First-principles data

r²SCAN+rVV10 gives TiNbMo (Fmm2) a magnetic moment per formula unit of 0.00 μB.

PBE gives Ca3VCAs2 (P-6m2) (remark: doubtful: the run may have ended in a false, metastable or unconverged electronic or spin state) a magnetic moment per formula unit of 0.00 μB.